Calculated properties

According to r2SCAN, Ga3Ni2Mn (P-3m1, #164) has a V/N of 12.8 Å³/atom.

According to r2SCAN, at 300 K with vibrations, Ti3HgN2 (P6_3/mmc, #194) has a vibrationally corrected r²SCAN volume at 300 K of 12.74 Å³/atom.

At the r2SCAN level, W2Ti3B4C3 (P-6m2, #187) shows a B0 of 290 GPa.

At the HSE06 level, BiF5 (I4/m) shows a calculated E_gap of 4.11 eV.

At the WC level, IrCu5 (P4/mmm, #123) (remark: doubtful: it includes the strain energy of another functional's geometry) shows a ΔEf of 0.09 eV per atom.

At the r2SCAN with HSE06 band edges level, Mg on Cu's site in ilmenite-type CuVO3 (R-3) (in the growth that favours it most) (remark: further charges may be stable) shows a formation energy at the VBM for charge state +1 of -0.62 eV and a formation energy at the VBM for charge state 0 of 0.81 eV.

According to HSE06, SnPb5S6 (P-3m1, #164) (fixed Pb5SnSe6 cell) has a calculated E_gap of 1.01 eV.

At the MACE-MPA-0 (machine-learned potential) level, Ni3Co4 (I4/mmm, #139) shows a V/N of 10.9 Å³/atom.